Computed values

crystal	symmetry	theory	result
Nb$_{4}$N$_{5}$	I4/m	r2SCAN meta-GGA	electric field gradient V$_{zz}$ at Nb 1.77 ×10²¹ V/m²; EFG asymmetry parameter η at the Nb site 0.79; abs(C$_{Q}$) for Nb 13.7 MHz; highest pure quadrupole resonance frequency of niobium 2.16 MHz
SnWO4	P21/c	r2SCAN meta-GGA	electric field gradient V$_{zz}$ at Sn -16.4 ×10²¹ V/m²; EFG asymmetry parameter η at the Sn site 0.12; electric field gradient V$_{zz}$ at W -16.9 ×10²¹ V/m²; EFG asymmetry parameter η at the W site 0.35
YTi$_{2}$Ga$_{2}$	I4/mmm	r2SCAN meta-GGA	electric field gradient V$_{zz}$ at Y -2.44 ×10²¹ V/m²; EFG asymmetry parameter η at the Y site 0.00; electric field gradient V$_{zz}$ at Ti -1.45 ×10²¹ V/m²; EFG asymmetry parameter η at the Ti site 0.00; abs(C$_{Q}$) for Ti 8.69 MHz; highest pure quadrupole resonance frequency of titanium 1.86 MHz
ScZrRu	C2/m	r2SCAN meta-GGA	electric field gradient V$_{zz}$ at Sc -4.80 ×10²¹ V/m²; EFG asymmetry parameter η at the Sc site 1; abs(C$_{Q}$) for Sc 25.5 MHz; highest pure quadrupole resonance frequency of scandium 4.89 MHz; electric field gradient V$_{zz}$ at Zr -6.00 ×10²¹ V/m²; EFG asymmetry parameter η at the Zr site 0.70
defect stannite ZnIn2Se4	I-42m	r²SCAN+rVV10	electric field gradient V$_{zz}$ at Zn 0.69 ×10²¹ V/m²; EFG asymmetry parameter η at the Zn site 0.00; abs(C$_{Q}$) for Zn 2.05 MHz; highest pure quadrupole resonance frequency of zinc 0.615 MHz; electric field gradient V$_{zz}$ at In -1.16 ×10²¹ V/m²; EFG asymmetry parameter η at the In site 0.00
NbVNiPt	Pmmm	r2SCAN meta-GGA	electric field gradient V$_{zz}$ at Nb 1.30 ×10²¹ V/m²; abs(C$_{Q}$) for Nb 10.0 MHz; highest pure quadrupole resonance frequency of niobium 1.60 MHz; electric field gradient V$_{zz}$ at V 2.07 ×10²¹ V/m²; EFG asymmetry parameter η at the V site 0.62
Cs$_{2}$RbAgCl$_{4}$	Cmcm	r²SCAN+rVV10	electric field gradient V$_{zz}$ at Cs -7.16 ×10²¹ V/m²; EFG asymmetry parameter η at the Cs site 0.70; abs(C$_{Q}$) for Cs 0.594 MHz; highest pure quadrupole resonance frequency of cesium 0.121 MHz; electric field gradient V$_{zz}$ at Rb -2.15 ×10²¹ V/m²; EFG asymmetry parameter η at the Rb site 0.32
YAsS$_{4}$	P$\bar{1}$	r²SCAN+rVV10	electric field gradient V$_{zz}$ at Y -2.77 ×10²¹ V/m²; EFG asymmetry parameter η at the Y site 0.95; electric field gradient V$_{zz}$ at As -4.62 ×10²¹ V/m²; EFG asymmetry parameter η at the As site 0.17; abs(C$_{Q}$) for As 34.8 MHz; highest pure quadrupole resonance frequency of arsenic 17.5 MHz
K2HgZnF6	Fm-3m	r2SCAN meta-GGA	electric field gradient V$_{zz}$ at K 0.00 ×10²¹ V/m²; electric field gradient V$_{zz}$ at Hg 0.00 ×10²¹ V/m²; electric field gradient V$_{zz}$ at Zn 0.00 ×10²¹ V/m²; electric field gradient V$_{zz}$ at F 9.95 ×10²¹ V/m²; EFG asymmetry parameter η at the F site 0.00
ScZrAsP	P4/mmm	r2SCAN meta-GGA	electric field gradient V$_{zz}$ at Sc 0.53 ×10²¹ V/m²; EFG asymmetry parameter η at the Sc site 0.00; abs(C$_{Q}$) for Sc 2.83 MHz; highest pure quadrupole resonance frequency of scandium 0.606 MHz; electric field gradient V$_{zz}$ at As -0.10 ×10²¹ V/m²; EFG asymmetry parameter η at the As site 0.00
C$_{17}$H$_{17}$NO$_{2}$S	P$\bar{1}$	r²SCAN+rVV10	electric field gradient V$_{zz}$ at N -8.43 ×10²¹ V/m²; EFG asymmetry parameter η at the N site 0.16; abs(C$_{Q}$) for N 4.17 MHz; highest pure quadrupole resonance frequency of nitrogen 3.29 MHz; electric field gradient V$_{zz}$ at S 6.33 ×10²¹ V/m²; EFG asymmetry parameter η at the S site 0.17
KNaPbF$_{6}$	P$\bar{3}$1c	r2SCAN meta-GGA	electric field gradient V$_{zz}$ at K -0.135 ×10²¹ V/m²; EFG asymmetry parameter η at the K site 0.00; abs(C$_{Q}$) for K 0.197 MHz; highest pure quadrupole resonance frequency of potassium 0.098 MHz; electric field gradient V$_{zz}$ at Na 0.44 ×10²¹ V/m²; EFG asymmetry parameter η at the Na site 0.00